- triclinic ScIn5GaAl5TeS17 [P1]: HSE06 unit cell volume (30 atoms) 738.9 Å³
- rhombohedral BaPb3 [R-3m]: PET-MAD-S 1.6 (machine-learned potential) unit cell volume (hexagonal axes) 1235 Å³, number of atoms in the cell 36
- B20 PdGa: revTPSS unit cell volume (Z = 4) 116.0 Å³, volume per atom 14.50 Å³
- orthorhombic Mg2Zn3S2Se3 [Imm2]: r2SCAN unit cell volume 454.3 Å³, number of formula units Z 2
- Ti3Ni2Pt [P2/m]: r2SCAN unit cell volume 84.36 Å³, number of formula units Z 1
- triclinic Cu9O8(O2) [P-1]: r2SCAN+U+rVV10 unit cell volume (38 atoms) 394.8 Å³
- InGa2AlAs4 [R3m]: PET-OMAD-S (machine-learned potential) unit cell volume (hexagonal axes) 579.3 Å³, number of atoms in the cell 24
- monoclinic Hf2ZrSe4Te2 [Cm]: r2SCAN+D3(BJ) unit cell volume 490.8 Å³, number of formula units Z 2